Compound	Space group	Functional	Remark	Result
Cs2CaSnBr6	P4/mmm	rev-vdW-DF2	-	cell volume V 387.7 Å³; number of atoms in the cell 10
TlHgNO3Cl2	P63/mmc	SG4	doubtful: it relaxed to a cell whose proportions differ from the given one's by over 8%	unit cell volume (Z = 2) 335.7 Å³
NbPS	Immm	DFT-PBEsol	-	unit cell volume (12 atoms) 189.2 Å³
TaMo3	P4/mmm	SevenNet-l3i5 (machine-learned potential)	-	volume of the conventional unit cell 65.64 Å³; number of formula units Z 1; volume per atom 16.41 Å³